Hf3ZrNb2N6 in P-3m1 was studied in PBEsol, where its cell volume (12 atoms) equals 134.0 Å³ and its volume per atom equals 11.16 Å³. PtCoPd in P3m1 was studied in PBE, where its cell volume (3 atoms) equals 42.59 Å³. orthorhombic LaPdZn<sub>2</sub>Al in No. 44 was studied in r²SCAN, where its cell volume equals 197.0 Å³ and its number of atoms in the cell equals 10. Within r²SCAN+U, monoclinic Cu<sub>3</sub>NiO<sub>4</sub>(O<sub>2</sub>) in No. 15 is found to have a cell volume (80 atoms) of 781.6 Å³. Within r²SCAN+U, orthorhombic Na<sub>2</sub>NiO<sub>2</sub> in No. 36 is found to have a cell volume (20 atoms) of 232.2 Å³ and a volume per atom of 11.61 Å³. tetragonal Hf<sub>3</sub>Sb in No. 82 was studied in PBEsol, where its cell volume equals 693.0 Å³ and its number of atoms in the cell equals 32. Within HSE06, Ba2TaO4 in I4/mmm is found to have a cell volume (Z = 2) of 223.0 Å³. Within PBE, orthorhombic CsFe<sub>2</sub>Se<sub>3</sub> in No. 63 (remark: not the ground state) is found to have a cell volume of 690.9 Å³ and a number of atoms in the cell of 24. monoclinic Cu<sub>2</sub>TiS<sub>3</sub> in No. 12 was studied in HSE06, where its cell volume equals 416.3 Å³ and its number of atoms in the cell equals 24. WMo6 in R-3 was studied in EAM (force field), where its cell volume (hexagonal axes) equals 329.6 Å³ and its number of atoms in the cell equals 21. Within r²SCAN, cubic RbBaHfTaO<sub>6</sub> in No. 216 is found to have a cell volume of 555.2 Å³, a number of formula units Z of 4 and a volume per atom of 13.88 Å³. Within PBE, trigonal RuPtNiSi6 in P3m1 is found to have a cell volume (Z = 1) of 134.9 Å³.